Computed values

formula	space group	method	result
cubic Hf₄Cd₂N	Fd-3m	r2SCAN+rVV10	cell volume 2012 Å³; number of atoms in the cell 112
stannite-type Cu₂ZnGeTe₄	-	GGA-PBEsol	cell volume 425.5 Å³; number of formula units Z 2
trigonal CrSn₃P₄	P3	r2SCAN+rVV10	cell volume (24 atoms) 535.2 Å³; volume per atom 22.30 Å³
HgZnSe2	P3m1	Stillinger-Weber (force field)	cell volume 101.1 Å³; number of formula units Z 1
monoclinic Cd₄Se₃S	Cm	SCAN	cell volume 442.5 Å³; number of formula units Z 2
orthorhombic Mo₂VN₃	Amm2	SevenNet-0 (machine-learned potential)	cell volume 118.4 Å³; number of formula units Z 2; volume per atom 9.865 Å³
hexagonal Mn₃Pd	P6₃/mmc	r²SCAN	cell volume 117.4 Å³; number of formula units Z 2
tetragonal HfTi₂Pt₄As₄	I-42m	r²SCAN	cell volume (22 atoms) 428.9 Å³
tetragonal MnO₂	P4₂nm	MACE-MPA-0 (machine-learned potential)	cell volume (Z = 2) 58.69 Å³
chalcopyrite ZnGeP2	I-42d	LDA	cell volume 306.8 Å³; number of formula units Z 4; volume per atom 19.18 Å³
tetragonal SmCoSn	P4/nmm	GGA-PBEsol	cell volume (Z = 2) 132.1 Å³
MgZn5Se6	Cm	WC	cell volume 565.9 Å³; number of atoms in the cell 24
hexagonal TiSe	P6₃/mmc	PBEsol+D3(BJ)	cell volume 63.15 Å³; number of atoms in the cell 4
trigonal Al₂InGa₃Sb₆	P31m	r²SCAN	cell volume 360.3 Å³; number of atoms in the cell 12
TlPb2BiO4	Cmm2	r2SCAN+rVV10	cell volume 317.9 Å³; number of formula units Z 2
tetragonal Ti₂CN	I4₁/amd	r²SCAN	cell volume 157.4 Å³; number of atoms in the cell 16
cubic Ca₆SiGeO₂	Fm-3m	LDA	cell volume 779.0 Å³; number of formula units Z 4
monoclinic TlLiZn₃O₄	Cm	GGA-PBEsol	cell volume 221.4 Å³; number of formula units Z 2
monoclinic V₂Ti₂O₇	C2/m	GGA-PBEsol	cell volume 261.8 Å³; number of atoms in the cell 22
monoclinic NiNb₂O₆	C2/m	HSE	cell volume (Z = 2) 218.1 Å³
GaAlAsSb	Pmc21	GGA-PBEsol	cell volume 205.5 Å³; number of formula units Z 2
orthorhombic RbPO₃	Pnma	r2SCAN+rVV10	cell volume 341.6 Å³; number of formula units Z 4
cubic TaMoNiAl	F-43m	r2SCAN+rVV10	cell volume 233.6 Å³; number of atoms in the cell 16
Nb6MoZn	I4/mmm	PET-OMat-S (machine-learned potential)	cell volume 281.4 Å³; number of atoms in the cell 16
low cristobalite (SiO₂)	-	GGA-PBE	cell volume 183.6 Å³; number of atoms in the cell 12
AlIn2GaS2Se4	P1	AM05	cell volume 265.3 Å³; number of formula units Z 1
rhombohedral In₂BiS	R-3m	r²SCAN	cell volume (hexagonal axes) 317.7 Å³; number of atoms in the cell 12
orthorhombic ZrRhZn	Cmcm	r2SCAN+rVV10	cell volume (Z = 4) 199.4 Å³
trigonal ZrMo₂O₈	P-3m1	rev-vdW-DF2	cell volume (Z = 1) 178.5 Å³
VWCo2Ge2	Pmn21	MACE-MPA-0 (machine-learned potential)	cell volume (Z = 2) 156.6 Å³
monoclinic AlGa₃O₆	Cm	GGA-PBEsol	cell volume 206.9 Å³; number of formula units Z 2
trigonal C₃Ge₂Si	P3m1	MACE-MPA-0 (machine-learned potential)	cell volume 70.66 Å³; number of formula units Z 1; volume per atom 11.78 Å³